First-principles data

orthorhombic ScGeSe3 (No. 36) by r2SCAN with spin–orbit coupling (remark: The undoped crystal's own electrons and holes change the coefficient by 10 μV/K or more up to 10²¹ per cm³ at 300 K, up to 10²¹ at 600 K and up to 10²¹ at 900 K, and the second set's often at heavier doping and lower temperature too. Those values, of which some even have their sign reversed, hang on the overlap, and on giving electrons and holes the same relaxation time. r2SCAN can close a real gap. HSE06 gives these bands no gap) => Sa (undoped, 300 K) 2 μV K⁻¹, Sa (undoped, 600 K) 3 μV K⁻¹, Sa (undoped, 900 K) 4 μV K⁻¹, thermoelectric power of the undoped crystal parallel to the b axis at 300 K 0 μV K⁻¹, thermoelectric power of the undoped crystal parallel to the b axis at 600 K 14 μV K⁻¹, thermoelectric power of the undoped crystal parallel to the b axis at 900 K 25 μV K⁻¹